At the DFT-HSE06 level, V_Cu⁰ in L13 Pt₃Cu (calculated in a cell of 32 atoms) shows a density of electronic states g(E) within roughly 0.4 eV on either side of the Fermi level of 0.621 states/eV per atom.

According to DFT-r2SCAN, tetragonal Ti₂CoGa₂ [I4₁/amd] has a 3d-projected electron count per Ti site in the occupied bands of 2.9, an occupied Ti 3d band centre relative to E_F of -2.09 eV, a 3d-projected electron count per Co site in the occupied bands of 7.9, an occupied Co 3d band centre relative to E_F of -2.29 eV, a 4s-projected electron count per Ga site in the occupied bands of 1.1 and an occupied Ga 4s band centre relative to E_F of -7.29 eV.